Computed values

strontium palladium silicide (SrPd₃Si) (P4/nmm) was studied in r2SCAN, where its distance to the convex hull equals 50 meV atom⁻¹, its cohesion energy equals 4.48 eV atom⁻¹, its total density of states (TDOS) at E_F equals 0.33 per eV per atom, its bare linear specific-heat coefficient γ_b equals 3.85 mJ/(mol K²) and its ρ_calc equals 7.64 g/cm3. potassium mercury tin telluride (K₂HgSnTe₄) (I4̄2m) was studied in PBEsol, where its lowest zone-centre optic mode frequency (negative when imaginary) equals 26.96 cm-1, its average linear thermal expansion coefficient at 300 K equals 28.61 ×10⁻⁶ K⁻¹, its CTE perpendicular to c at 300 K equals 31.58 ×10⁻⁶ K⁻¹, its CTE ∥ c at 300 K equals 22.66 ×10⁻⁶ K⁻¹, its average Grüneisen parameter at 300 K equals 1.325 and its molar heat capacity at constant pressure and 300 K equals 202.40 J/(mol K). Cl₂Cu₂O₄Sr₂Yb (I4/mmm) was studied in r²SCAN+U, where its distance to the convex hull equals 75 meV atom⁻¹, its total density of states (TDOS) at E_F equals 0.52 per eV per atom, its bare linear specific-heat coefficient γ_b equals 13.4 mJ/(mol K²), its ρ_calc equals 5.95 g/cm3 and its energy of formation including the spin-orbit interaction equals -2.353 eV atom⁻¹. Within PBEsol+DMFT, Ba2TiTaO6 (Fm-3m) (at 1.5 GPa) is found to have a Sommerfeld coefficient of 11.07 mJ/(mol K²). Within r2SCAN, CF₂O₃Pb₂ (Pbcn) is found to have a heat capacity C_v at 50 K of 57.6 J/(mol K), a heat capacity C_v at 100 K of 103.2 J/(mol K), a heat capacity C_v at 200 K of 137.6 J/(mol K), a heat capacity C_v at 298 K of 153.6 J/(mol K), a heat capacity C_v at 600 K of 179.2 J/(mol K) and a heat capacity C_v at 1000 K of 190.4 J/(mol K). Within PBEsol+DMFT, A15 V3Sn (Pm-3n) is found to have a Sommerfeld coefficient of 20.564 mJ/(mol K²). Within r2SCAN, solid NiBi₂ is found to have a ΔV/V on formation from the elements of -14.1 %, an enthalpy of formation from the elements of 6.12 kJ/mol, an E_hull (compound itself excluded from the hull) of 6.0 kJ/mol, a Young's modulus of 49.9 GPa, a bulk elastic modulus of 43 GPa and a shear modulus of 19 GPa. amorphous In–Sn–Zn–Ga–O (18.3 at.% In, 9.5 at.% Sn, 7.9 at.% Zn, 4 at.% Ga and 60.3 at.% O) was studied in r²SCAN+rVV10 (remark: a learned potential made the glass), where its phonon entropy at 300 K equals 2.60 k_B per atom and its zero-point energy equals 63.1 meV atom⁻¹. Within PBEsol+DMFT, La3Fe6SiGe2 (C2/m) is found to have a Sommerfeld coefficient of 272.9 mJ/(mol K²). Within r2SCAN, yttrium copper phosphide (YCuP) (P6̄m2) is found to have a distance to the convex hull of 105 meV atom⁻¹, a cohesion energy of 4.94 eV atom⁻¹, a total density of states (TDOS) at E_F of 0.44 per eV per atom, a bare linear specific-heat coefficient γ_b of 3.09 mJ/(mol K²) and a ρ_calc of 5.79 g/cm3. YPtSn (P-62m) was studied in r2SCAN, where its distance to the convex hull equals 0.0 meV atom⁻¹, its cohesion energy equals 5.54 eV atom⁻¹, its total density of states (TDOS) at E_F equals 0.30 per eV per atom, its bare linear specific-heat coefficient γ_b equals 2.10 mJ/(mol K²), its ρ_calc equals 10.3 g/cm3 and its energy of formation including the spin-orbit interaction equals -1.168 eV atom⁻¹. the Ca-Ti-Pt-Sn compound CaTiPt₂Sn (I4̄m2) was studied in PBEsol+DMFT, where its Sommerfeld coefficient equals 10.120 mJ/(mol K²). Within r2SCAN, iron ruthenium silicide (FeRu₃Si₄) (Im3̄m) is found to have an average linear thermal expansion coefficient at 300 K of 8.405 ×10⁻⁶ K⁻¹, an average Grüneisen parameter at 300 K of 2.271, a molar heat capacity at constant pressure and 300 K of 178.00 J/(mol K) and an entropy at 298.15 K of 182.08 J/(mol K). Within PET-MAD, harmonic, at constant volume, on a structure that the potential relaxed and DFT didn't, Cu3CdSbS5 (P-4) is found to have a MLIP harmonic C_V(298 K) of 230 J/(mol K). Within r²SCAN+rVV10, Ca3EuSb2O (I4mm) is found to have a distance to the convex hull of 2 meV atom⁻¹, a cohesion energy of 4.38 eV atom⁻¹, a total density of states (TDOS) at E_F of 0.04 per eV per atom, a bare linear specific-heat coefficient γ_b of 0.63 mJ/(mol K²), a ρ_calc of 4.88 g/cm3 and an energy of formation including the spin-orbit interaction of -1.886 eV atom⁻¹. the Ti-Ru-Co-Ga compound TiRuCoGa (F4̄3m) (at a pressure of 4 GPa) was studied in PBEsol+DMFT, where its Sommerfeld coefficient equals 1.148 mJ/(mol K²). Within PBEsol+DMFT, the (100) surface of TiVN (P4/nmm) (4.5 Å film) is found to have a Sommerfeld coefficient of 5.778 mJ/(mol K²). gallium hafnium oxide (Ga₂HfO₅) (P2/m) was studied in PET-MAD, harmonic, on a structure that the potential relaxed and DFT didn't, where its MLIP ratio of the top to the bottom of the first phonon gap (1 if gapless) equals 1, its E_ZP (ML potential) equals 69.1 meV atom⁻¹ and its MLIP vibrational entropy S_vib at 298 K equals 149.6 J/(mol K). barium platinum gallium germanide (BaPt₂GaGe) (P4/nmm) was studied in r2SCAN, where its distance to the convex hull equals 61 meV atom⁻¹, its cohesion energy equals 4.86 eV atom⁻¹, its total density of states (TDOS) at E_F equals 0.62 per eV per atom, its bare linear specific-heat coefficient γ_b equals 7.30 mJ/(mol K²), its ρ_calc equals 10.57 g/cm3 and its energy of formation including the spin-orbit interaction equals -0.810 eV atom⁻¹. Within r2SCAN, magnesium titanium tin carbide (MgTi₄SnC₂) (P6̄m2) is found to have a distance to the convex hull of 35 meV atom⁻¹, a cohesion energy of 5.54 eV atom⁻¹, a total density of states (TDOS) at E_F of 0.35 per eV per atom, a bare linear specific-heat coefficient γ_b of 6.64 mJ/(mol K²), a ρ_calc of 4.90 g/cm3 and an energy of formation including the spin-orbit interaction of -0.671 eV atom⁻¹. Within r2SCAN, the U-Ru-Pt compound U₄RuPt (P1) is found to have a cohesion energy of 6.01 eV atom⁻¹, a total density of states (TDOS) at E_F of 1.44 per eV per atom, a bare linear specific-heat coefficient γ_b of 20.28 mJ/(mol K²), a ρ_calc of 17.56 g/cm3 and an energy of formation including the spin-orbit interaction of -0.382 eV atom⁻¹. Within r²SCAN+rVV10, amorphous Si54N25H21 at 2.555 g/cm³ (remark: a learned potential made the glass) is found to have a phonon entropy at 300 K of 1.52 k_B per atom and a zero-point energy of 117 meV atom⁻¹. Nb₂Se₂Te₄Ti (R3m) was studied in r²SCAN+rVV10, where its distance to the convex hull equals 78 meV atom⁻¹, its cohesion energy equals 4.50 eV atom⁻¹, its total density of states (TDOS) at E_F equals 0.44 per eV per atom, its bare linear specific-heat coefficient γ_b equals 9.45 mJ/(mol K²), its ρ_calc equals 6.46 g/cm3 and its energy of formation including the spin-orbit interaction equals -0.734 eV atom⁻¹. Within r2SCAN, the Ba-Ni-Sn compound BaNiSn₃ (I4mm) is found to have a distance to the convex hull of 10 meV atom⁻¹, a cohesion energy of 3.79 eV atom⁻¹, a total density of states (TDOS) at E_F of 0.38 per eV per atom, a bare linear specific-heat coefficient γ_b of 4.50 mJ/(mol K²), a ρ_calc of 7.16 g/cm3 and an energy of formation including the spin-orbit interaction of -0.491 eV atom⁻¹.